[r2SCAN] orthorhombic Ti3Mo2Pt (space group Cmmm): bare conduction-electron plasma energy Ep = 4.31 eV, lowest principal unscreened plasma frequency = 3.89 eV, first (lowest) plasmon energy = 11.46 eV, LSPR quality factor −ε′/ε″ (λ = 633 nm) = 0.13, solar absorptance of an opaque sample = 36 %, visible transmittance T_vis at a film thickness of 10 nm = 19 %
[r2SCAN+rVV10] rhombohedral K2YGaBr6 (space group R3): average Bader charge of K = 0.86 e, average Bader charge of Y = 2.09 e, average Bader charge of Ga = 0.70 e, average Bader charge of Br = -0.75 e
[r2SCAN] orthorhombic HfPd2Pt5 (space group Fmmm): incompressibility = 235 GPa
[r2SCAN] tetragonal Th4CmO10 (space group I4/mmm): E above hull = 12 meV per atom, atomization energy per atom = 7.68 eV atom⁻¹, volumetric mass density = 10.29 g cm⁻³, total moment μ_tot = 0.00 μB per formula unit, ΔEf with SOC = -3.957 eV atom⁻¹